compound  symmetry  functional  result
Y8GaGe5  I-4  r²SCAN  wavelength (dip in reflectance) 420 nm; reflectance (dip in reflectance) 36 %
YZrSi  P4/nmm  r²SCAN  spin polarisation at Fermi level 14 %
F-43m ZnTe(110) on R-3 Ba2BiSbO6(10-14)  -  r²SCAN+rVV10  work of separation 0.527 J/m²; shortest distance across 1.96 Å; interface dipole 1.42 eV
La2Al3  Cmce  r²SCAN  elastic constant (C11) 83.1 GPa; elastic constant (C12) 43.4 GPa; elastic constant (C13) 34.8 GPa; elastic constant (C22) 97.8 GPa; elastic constant (C23) 43.0 GPa; elastic constant (C33) 105 GPa